Computed values

CuZn2InSe4 (space group I-42m) | r2SCAN+rVV10 | cell volume V (16 atoms): 373.3 Å³
famatinite (Cu3SbS4) | r2SCAN | cell volume V: 309.8 Å³ | number of formula units Z: 2
CdK2GeSe3S (space group Cmc21, no. 36) | PBEsol | cell volume V (Z = 4): 836.9 Å³ | volume per atom: 26.15 Å³
bertrandite (Be4Si2O9H2) | optB88-vdW | conventional cell volume (68 atoms): 609.3 Å³ | volume per atom: 8.960 Å³
InPt2La2 (space group P4/mbm, no. 127) | r2SCAN | unit cell volume: 247.9 Å³ | number of formula units Z: 2
Ni5Mo (space group P-62m, no. 189) | OFR2 | unit-cell volume (6 atoms): 66.57 Å³
HfAg (space group P4/nmm) | revTPSS | cell volume V: 75.32 Å³ | number of formula units Z: 2
Ba3Fe2RhO9 (space group P63mc) | r2SCANh | conventional cell volume (Z = 2): 388.2 Å³ | volume per atom: 12.94 Å³